crystal	space group	case	functional	remark	result	measured
NaBaP3O9	P212121	-	r2SCAN shifted to the HSE06 gap	-	real part of the refractive index for E ∥ a at 589 nm 1.59; refractive index n_b at 589 nm 1.58; RI at 589 nm (along c) 1.59	-
KZn4(BO3)3	P2/c	-	r²SCAN	-	effective mass of electrons 0.49 m_e	-
V2MoIr	Fm-3m	Pt substituting for Ir, 1 in 8	PBEsol	-	substitutional energy 0.32 eV	-
SiO2	P2_1/c	+0.75% equibiaxial strain in (100)	r²SCAN	-	lowest q = 0 optical phonon frequency ν_opt (minus sign if imaginary) 24.43 cm-1; relative permittivity ε_r (electronic contribution, averaged over directions) 2.163; polarization-averaged long-wavelength refractive index 1.471	unstrained SiO2 (phase not stated): electronic permittivity = 2.3 (square of refractive index); unstrained SiO2 (quartz, P3121): refractive index = 1.544 (at 589 nm, birefringent)
LuBiO3	C2/c	hydrogen interstitial, at the defect's most favorable μ limit	r2SCAN with HSE06 band edges	-	formation energy at the VBM for charge state +1 -1.66 eV; formation energy at the VBM for charge state 0 1.79 eV; formation energy at the VBM for charge state -1 4.52 eV	-
SmCoSi2	Cmcm	-	r²SCAN	-	mean atomic volume 16.7 Å³ per atom	-
Sr2PdAuN	P4/mmm	-	r²SCAN	-	calculated E_g (with SOC) 0.00 eV	-
zinc-blende Si0.5Ge0.5	-	defect pair of the oxygen interstitial and a silicon vacancy, ordered alloy phase	HSE06	v_Si–O_i(-2) can rearrange into a lower defect	net spin moment at charge -2 0 Bohr magnetons	-
chalcopyrite MgSiAs2	-	arsenic vacancy, at the defect's most favorable μ limit	r2SCAN with HSE06 band edges	-	formation energy at the VBM for charge state +3 2.05 eV; formation energy at the VBM for charge state +2 2.09 eV; formation energy at the VBM for charge state +1 2.17 eV; formation energy at the VBM for charge state 0 2.85 eV; formation energy at the VBM for charge state -1 3.86 eV; formation energy at the VBM for charge state -2 5.99 eV	-
BaSr9Ca2	P4/mmm	-	r²SCAN	-	net spin moment 0.18 μ_B/atom	-
HfV2Ru5B2	P4/mbm	-	r²SCAN	-	ħω_p 2.36 eV; Fermi velocity v_F (rms) 3.28 ×10⁵ m/s; resistivity–mean free path product (ρλ) 30.7 ×10⁻¹⁶ Ω m²; min. plasma freq. 1.37 eV; maximum plasma energy ħω_p 3.59 eV; product of resistivity and electron mean free path along the most favourable axis 13.4 ×10⁻¹⁶ Ω m²	-
Im-3m Mo(110) on F-43m SiC(110)	-	-	r2SCAN+rVV10	-	shortest nearest-neighbour distance across the interface 2.28 Å; interface dipole -0.01 eV	-
Ba3SrSi2	Pmc21	holes	HSE06+SOC	-	thermoelectric power at 900 K and a carrier density of 1e+19 cm⁻³ 345 μV/K; thermoelectric power at 900 K and a carrier density of 1e+20 cm⁻³ 308 μV/K; thermoelectric power at 900 K and a carrier density of 1e+21 cm⁻³ 151 μV/K	-
Zr4FeAl	P4/mcc	-	r2SCAN+SOC	-	MAE density -0.53 MJ/m³; magnetocrystalline energy -0.40 meV per magnetic atom	-
luzonite-type Ga0.75Al0.25As	-	gallium 2p core state, reference: gallium, in space group 64	r²SCAN	-	BE relative to the VBM 1116.56 eV; core-level shift 0.16 eV; initial-state contribution to the binding energy shift -0.43 eV; final-state contribution to the core-level shift 0.59 eV	-
LaAuO3	Pbcm	-	r²SCAN	-	density 8.43 g/cm^3; decomposition energy (negative if stable) -58 meV atom⁻¹; cohesive energy of the solid 5.27 eV/atom	-
KAgPu2S4	Cmcm	-	r²SCAN	-	net spin moment 0.00 μ_B/atom	-
Cd2ZnSe2S	Cmc2_1	-	r2SCAN+rVV10	-	ΔE(VB1–VB2) 0.00 eV	-
Cm5O4(SeO3)2Cl3	C2/m	-	r²SCAN	-	energy above hull (E_hull) 3 meV atom⁻¹; cohesive energy of the solid 5.48 eV/atom; density 7.90 g/cm^3; total magnetic moment 0.00 μB per formula unit; formation energy with SOC -2.646 eV/atom	-
ZrAuZn	P-62m	-	r²SCAN	-	absolute value of the nuclear quadrupole coupling constant of zinc 6.27 MHz; highest NQR transition frequency for Zn 1.72 MHz	-
BaYAgS3	C2/m	-	r2SCAN+rVV10	-	bandgap pressure coefficient α_P -46.8 meV/GPa; calculated derivative of the band gap with respect to ln V 2.98 eV; calculated direct-gap volume deformation potential a_V 2.90 eV; bulk modulus (K) 63.8 GPa	-
C10H24Mn2O14	P-1	-	HSE06	-	calculated bandgap energy 5.20 eV	-
HgBrI	Cmc2_1	under 4 GPa	LDA	-	strong-absorption edge at α = 10 × 10⁴ cm⁻¹ 2.054 eV; reflectance at 589 nm 35.36 %; refractive index at 589 nm 3.840; extinction coefficient at 589 nm 0.581; refractive index at 193 nm 1.970; extinction coefficient at 193 nm 1.514	-
Mn2FeAl	Pmma	-	r²SCAN	-	shear modulus 61 GPa; elastic modulus (E) 152 GPa	-